| formula | space group | method | remark | result |
|---|---|---|---|---|
| AlHgSr | Pnma, no. 62 | DFT-r2SCAN | - | cell volume V 312.0 Å³; number of formula units Z 4 |
| AlPtBa | P4/nmm, no. 129 | r2SCAN+rVV10 | - | volume of the unit cell 157.3 Å³; number of atoms in the cell 6 |
| Cs2Co4Se3S | Amm2 | DFT-r2SCAN | doubtful | unit cell volume (20 atoms) 455.0 Å³ |
| Al3Ru4Ta | Pmmm, no. 47 | DFT-r2SCAN | - | conventional cell volume 111.5 Å³; number of atoms in the cell 8 |